First-principles data

We ran r2SCAN meta-GGA on BaGa2H2 [P-3m1] and found that its wavelength at the reflectance minimum is 580 nm and its reflectance at the dip is 38 %.
When orthorhombic Ca7Sn3O2 [Cmmm] is calculated with r2SCAN meta-GGA, the wavelength at the reflectance minimum is 410 nm and the reflectance at the dip is 28 %.
We ran r2SCAN meta-GGA on trigonal HfZr3Sn2N2 [P3m1] and found that its wavelength at the reflectance minimum is 650 nm and its reflectance at the dip is 50 %.
When tetragonal HfCu2Ga2 [I4/mmm] is calculated with r2SCAN meta-GGA, the wavelength at the reflectance minimum is 440 nm and the reflectance at the dip is 37 %.
We ran r2SCAN meta-GGA on orthorhombic Y3Ge2Se [Immm] and found that its wavelength at the reflectance minimum is 490 nm and its reflectance at the dip is 30 %.
When LaGa2 [P6/mmm] is calculated with r2SCAN meta-GGA, the wavelength at the reflectance minimum is 570 nm and the reflectance at the dip is 42 %.
When Y4PtAl [F-43m] is calculated with r2SCAN meta-GGA, the wavelength at the reflectance minimum is 670 nm and the reflectance at the dip is 50 %.
We ran r2SCAN meta-GGA on orthorhombic Mg8RhAg2 [Immm] and found that its wavelength at the reflectance minimum is 640 nm and its reflectance at the dip is 57 %.
When rhombohedral RhTeS2 [R-3m] is calculated with r2SCAN meta-GGA, the wavelength at the reflectance minimum is 490 nm and the reflectance at the dip is 41 %.
We ran r2SCAN meta-GGA on hexagonal Ca2MgIn6 [P6/mmm] and found that its wavelength at the reflectance minimum is 410 nm and its reflectance at the dip is 63 %.
We ran r2SCAN meta-GGA on orthorhombic TiNiAs2 [Pnma] and found that its wavelength at the reflectance minimum is 500 nm and its reflectance at the dip is 46 %.
We ran r2SCAN meta-GGA on rhombohedral ScZr3Ni8 [R3m] and found that its wavelength at the reflectance minimum is 450 nm and its reflectance at the dip is 53 %.
When rhombohedral SrPd2Sb [R-3m] is calculated with r2SCAN meta-GGA, the wavelength at the reflectance minimum is 440 nm and the reflectance at the dip is 25 %.
When Sc4SeS3 [Cmmm] is calculated with r2SCAN meta-GGA, the wavelength at the reflectance minimum is 410 nm and the reflectance at the dip is 5 %.
When tetragonal Y2ScMgN [P4/mmm] is calculated with r2SCAN meta-GGA, the wavelength at the reflectance minimum is 720 nm and the reflectance at the dip is 41 %.
When monoclinic Nb2PdS5 [C2/m] is calculated with r2SCAN meta-GGA, the wavelength at the reflectance minimum is 700 nm and the reflectance at the dip is 31 %.
We ran r2SCAN meta-GGA on orthorhombic Y3Ir2Si3 [Cmcm] and found that its wavelength at the reflectance minimum is 480 nm and its reflectance at the dip is 40 %.
We ran r2SCAN meta-GGA on hexagonal Nb4InGaB2 [P-6m2] and found that its wavelength at the reflectance minimum is 520 nm and its reflectance at the dip is 44 %.
We ran r2SCAN meta-GGA on ScMgGa3 [Cmcm] and found that its wavelength at the reflectance minimum is 530 nm and its reflectance at the dip is 58 %.
When ScHf4Fe5 [P4/mmm] is calculated with r2SCAN meta-GGA, the wavelength at the reflectance minimum is 490 nm and the reflectance at the dip is 48 %.
When rhombohedral Sc4PdZn2Ga [R-3m] is calculated with r2SCAN meta-GGA, the wavelength at the reflectance minimum is 480 nm and the reflectance at the dip is 41 %.
When rhombohedral La2PS [R-3m] is calculated with r2SCAN+rVV10, the wavelength at the reflectance minimum is 740 nm and the reflectance at the dip is 2 %.
When orthorhombic Cs2HgI [Cmcm] is calculated with r2SCAN+rVV10, the wavelength at the reflectance minimum is 500 nm and the reflectance at the dip is 5 %.
We ran r2SCAN meta-GGA on monoclinic Mg5In2Sn2 [C2/m] and found that its wavelength at the reflectance minimum is 730 nm and its reflectance at the dip is 70 %.
We ran r2SCAN meta-GGA on cubic PtGeBi [P2_13] and found that its wavelength at the reflectance minimum is 550 nm and its reflectance at the dip is 60 %.
We ran r2SCAN meta-GGA on cubic Ca5Pd6Ge6 [Im-3m] and found that its wavelength at the reflectance minimum is 430 nm and its reflectance at the dip is 36 %.
When cubic HfRhCuGa [F-43m] is calculated with r2SCAN meta-GGA, the wavelength at the reflectance minimum is 550 nm and the reflectance at the dip is 34 %.
We ran r2SCAN meta-GGA on orthorhombic NbPdP [Pnma] and found that its wavelength at the reflectance minimum is 460 nm and its reflectance at the dip is 44 %.
We ran r2SCAN meta-GGA on hexagonal Sc4InC2Bi [P-6m2] and found that its wavelength at the reflectance minimum is 410 nm and its reflectance at the dip is 37 %.
We ran r2SCAN meta-GGA on tetragonal CaRu4Ge6 [I-42m] and found that its wavelength at the reflectance minimum is 650 nm and its reflectance at the dip is 42 %.
When orthorhombic YSc5Rh6 [Cmmm] is calculated with r2SCAN meta-GGA, the wavelength at the reflectance minimum is 430 nm and the reflectance at the dip is 28 %.
When orthorhombic SnBi [Fmmm] is calculated with r2SCAN+rVV10, the wavelength at the reflectance minimum is 520 nm and the reflectance at the dip is 71 %.